Ca2MnS3 in C2/m, at 4 GPa by PBEsol => longest distance from Ca to its first shell of neighbours 2.740 Å, change in volume -5.138 %
Ru₅Ta in P-62m by r2SCAN => lowest optical phonon at the zone centre (negative if imaginary) 131.9 cm⁻¹
MnNb3O6 in P6322, neutral O vacancy by r2SCAN => change of the net moment by a vacancy -0.85 μB
AlZnAsS in R3m by r2SCAN+rVV10 => density 3.93 g/cm³, energy above competing phases 4 meV/atom, cohesive energy 3.68 eV/atom
cubic NiP₂, (111)-oriented surface, no spin by r2SCAN => surface energy 1.43 J/m²
K4H4TeSSe2 in Cm by HSE12s => calculated smallest direct gap 3.731 eV, hole mass (harmonic mean over directions) 1.039 m_e, shear modulus (Hill average) 5.31 GPa, Young's modulus (Hill average) 13.87 GPa, Poisson's ratio (Hill average) 0.306, longitudinal speed of sound in a polycrystal 2.792 km/s
Föppl-structure Li₂O₂, F substitutional on O by r2SCAN with HSE06 band edges (remark: further charges may be stable) => zero phonon line (electron capture at charge 0) 2.85 eV, mean phonon energy (electron capture at charge 0) 65 meV
AgY₄ in I4/mmm, neutral Y vacancy (4-fold site), 25-atom cell, Ag-rich by MACE-MPA-0 (machine-learned potential) => defect formation energy 1.50 eV